1. Cr<sub>3</sub>F<sub>19</sub>Sr<sub>5</sub> [P1]: hybrid DFT (HSE06) calculated E<sub>gap</sub> 4.65 eV
2. AgAsEu<sub>4</sub> [Cmmm]: DFT-LDA calculated E<sub>gap</sub> 0.00 eV
3. α-BeO<sub>4</sub>S, at 1.5 GPa: GLLB-SC calculated E<sub>gap</sub> 11.34 eV
4. Au<sub>4</sub>Cu<sub>4</sub>Ru [I4/mmm], on the lattice of RuCu4Ni4: hybrid DFT (HSE06) calculated E<sub>gap</sub> 0.00 eV
5. CaB6 [Pm-3m]: HSEsol calculated E<sub>gap</sub> 0.33 eV [measured: band gap 1.0 eV (at X point, approximate, ARPES)]
6. B<sub>2</sub>CoSc [Amm2]: hybrid DFT (HSE06) (remark: doubtful: it relaxed to a cell whose proportions differ from the given one's by over 8%) calculated E<sub>gap</sub> 0.00 eV
7. Hf<sub>2</sub>Te<sub>6</sub>Ti [C2/m]: hybrid DFT (HSE06) calculated E<sub>gap</sub> 0.00 eV
8. AuInSe<sub>2</sub> [I-42m]: r2SCAN+rVV10 calculated E<sub>gap</sub> 1.80 eV
9. nine-layer rhombohedral BaO<sub>3</sub>Ru: DFT (r2SCAN) calculated E<sub>gap</sub> 0.00 eV
10. AlCaHfIr<sub>2</sub> [I-4m2]: WC calculated E<sub>gap</sub> 0.00 eV
11. AgCuPt<sub>2</sub> [R-3m]: DFT (r2SCAN) calculated E<sub>gap</sub> 0.00 eV
12. Ba<sub>3</sub>La<sub>2</sub>Nb<sub>2</sub>O<sub>15</sub>Ti<sub>2</sub> [P321], no spin: DFT (r2SCAN) calculated E<sub>gap</sub> 3.08 eV
13. Ag<sub>2</sub>LiSb<sub>2</sub>Yb [P-3m1], +3% biaxial strain in the (0001) plane, other dimensions held: v2-sregTM (remark: 4f levels left out) calculated E<sub>gap</sub> 0.00 eV
14. Ge<sub>15</sub>O<sub>48</sub>PbTi<sub>8</sub> [P1]: hybrid DFT (HSE06) calculated E<sub>gap</sub> 4.36 eV
15. GeLaZn<sub>3</sub> [Cmcm]: DFT (r2SCAN) calculated E<sub>gap</sub> 0.00 eV
16. Au<sub>6</sub>MnZn<sub>2</sub> [C2/m]: DFT (r2SCAN) calculated E<sub>gap</sub> 0.00 eV